Calculated properties

Mn2Pd3 (space group I4/mmm) by r2SCAN → conventional cell volume (10 atoms) 148.0 Å³
GdAlTe₂ (space group P1) by MACE-MPA-0 (machine-learned potential) → conventional cell volume (4 atoms) 110.0 Å³, volume per atom 27.49 Å³
MoReS₃Cl (space group P1̄) by r²SCAN+rVV10 → conventional cell volume (Z = 4) 455.0 Å³
Tl₂SbBi (space group P4̄m2) by PET-OMat-S (machine-learned potential) → conventional cell volume 164.3 Å³, number of formula units Z 1
WPd₇ (space group I4/mmm) by r2SCAN → conventional cell volume 238.4 Å³, number of atoms in the cell 16
Na₂ScBiS₄ (space group P2/m) by PBEsol → conventional cell volume 173.1 Å³, number of atoms in the cell 8, volume per atom 21.64 Å³
chromium orthoniobate (space group Cmmm) by r2SCAN → conventional cell volume 129.8 Å³, number of atoms in the cell 12
rock-salt scandium mononitride (space group Fm3̄m) by HSE12 → conventional cell volume (Z = 4) 90.70 Å³
HfZrSi₂O₈ (space group Amm2) by MACE-MPA-0 (machine-learned potential) → conventional cell volume 284.8 Å³, number of formula units Z 2
Cs₂Ag₂Cd (space group Immm) by r2SCAN → conventional cell volume 363.9 Å³, number of formula units Z 2
CuIn₂PSe₂ (space group I4̄m2) by r2SCAN → conventional cell volume (12 atoms) 299.5 Å³, volume per atom 24.96 Å³
K3P (space group P63/mmc) by HSE06+D3 → conventional cell volume (Z = 2) 257.2 Å³, volume per atom 32.15 Å³
TaNbC₂ (space group P6̄m2) by PET-OMat-S (machine-learned potential) → conventional cell volume 46.73 Å³, number of formula units Z 1
CoHfSnO₆ (space group P321) by r²SCAN+U+rVV10 → conventional cell volume 294.8 Å³, number of atoms in the cell 27
WC-type VN (space group P-6m2) by WC → conventional cell volume 16.93 Å³, number of atoms in the cell 2
CClN (space group I4mm) by PET-OMat-S+D3(BJ) (machine-learned potential) → conventional cell volume (Z = 2) 152.3 Å³
Ti₅GeSb₃ (space group P6₃/mcm) by PBEsol → conventional cell volume (18 atoms) 313.9 Å³
Ca₃Al₂GaSi₂NbO₁₄ (space group C2) by PBEsol → conventional cell volume (46 atoms) 547.9 Å³
BaGaGeH (space group P3m1) by HSE06 → conventional cell volume (Z = 1) 85.16 Å³
Sc₄AgAl₃ (space group Pmmm) by HSE06 → conventional cell volume (Z = 1) 156.7 Å³
C9H13N3OSSn (space group P21) by r²SCAN+rVV10 → conventional cell volume (56 atoms) 616.0 Å³
Cu₂ZnGa (space group Fm3̄m) by PBEsol → conventional cell volume 201.9 Å³, number of atoms in the cell 16
Rb₂HgNiF₆ (space group P4/mmm) by r²SCAN+U → conventional cell volume (Z = 1) 162.8 Å³
TiSTe (space group P6₃mc) by SCAN+rVV10 → conventional cell volume (6 atoms) 141.1 Å³
NbMoSi (space group Ima2) by PET-MAD-S 1.6 (machine-learned potential) → conventional cell volume 183.8 Å³, number of atoms in the cell 12, volume per atom 15.31 Å³
TlSe-type In₀.₅Ga₀.₅Se (space group I4/mcm) by r²SCAN+D3(BJ) → conventional cell volume (16 atoms) 404.8 Å³
Cu₃MoN₄ (space group Pmn2₁) by r2SCAN → conventional cell volume (16 atoms) 178.9 Å³, volume per atom 11.18 Å³
Ba₂SrIn₃Si₃H₃ (space group R3) by r2SCAN → conventional cell volume (hexagonal axes, Z = 3) 819.7 Å³
YFe₂Al₂ (space group I4/mmm) by r2SCAN → conventional cell volume 170.4 Å³, number of formula units Z 2
AuAgCuZn (space group F4̄3m) by LDA → conventional cell volume 226.3 Å³, number of formula units Z 4
V₄CoAg (space group P4/mmm) by PBEsol → conventional cell volume 78.41 Å³, number of formula units Z 1
In4SbBi3 (space group P-43m) by optB88-vdW → conventional cell volume (8 atoms) 318.9 Å³, volume per atom 39.86 Å³